Calculated properties

Compound	Symmetry	Functional	Result
V2HfN	P4/nmm, no. 129	r²SCAN+D3(BJ)	cell volume 100.6 Å³; number of formula units Z 2
hexagonal dinickel silicide	-	PBEsol	cell volume 63.73 Å³; number of atoms in the cell 6; volume per atom 10.62 Å³
ordered Sn0.2Ge0.8	C2/m, no. 12	GFN1-xTB (tight binding)	cell volume V 513.8 Å³; number of atoms in the cell 20
In2GeSnO7	Cm, no. 8	MACE-MPA-0 (machine-learned potential)	unit-cell volume 315.3 Å³; number of formula units Z 2; volume per atom 14.33 Å³
ZnAg2GeTeS3	Cm, no. 8	r2SCAN	conventional cell volume 373.8 Å³; number of formula units Z 2
L12 Ir3Ti	-	PBEsol	unit-cell volume (4 atoms) 56.32 Å³
GdAuOSe	P4/nmm	SevenNet-0 (machine-learned potential)	cell volume V 152.4 Å³; number of atoms in the cell 8; volume per atom 19.04 Å³
1T-Lu2CCl2	-	r²SCAN+D4	conventional cell volume 102.0 Å³; number of atoms in the cell 5; volume per atom 20.39 Å³